Calculated properties

With r2SCAN+rVV10, we obtain for Ni₃BiS (Pmma) a magnetic moment of 0.00 μB per formula unit.
With DFT-HSE06, we obtain for Mg₄Mn₄Si₃Ge (I4mm) (remark: not the ground state) a magnetic moment of 16.31 μB per formula unit.
Calculations on AgZnPO₄ (P6₃) with DFT-r2SCAN yield a magnetic moment of 0.00 μB per formula unit.
Calculations on Na₃Sc₈Zr₃S₁₆ (R3m) with DFT-r2SCAN yield a magnetic moment of 0.00 μB per formula unit.